Computed values

Task: estimate the the study of a defect in DD-RSH-CAM (on r2SCAN+rVV10's structures) result for H_i in CuAgI2 [P-4m2, tetragonal].
Answer: donor ionisation energy E_C − E_D calculated with DD-RSH-CAM 2.14 eV, DD-RSH-CAM acceptor ionisation energy of the defect, measured from the valence band edge 1.60 eV and min(E_T − E_V, E_C − E_T) for the deepest defect level in DD-RSH-CAM 1.60 eV